DFT results

compound & symmetry & functional & convex hull distance ΔE_hull [meV per atom] & cohesive energy (E_coh) [eV per atom] & density of states at the Fermi level [per eV per atom] & Sommerfeld constant without mass enhancement [mJ/(mol K²)] & crystallographic density D_x [g/cm3] \\
\hline
La3CuGe & C2/m & DFT-r2SCAN & 79 & 4.36 & 0.78 & 9.15 & 6.27 \\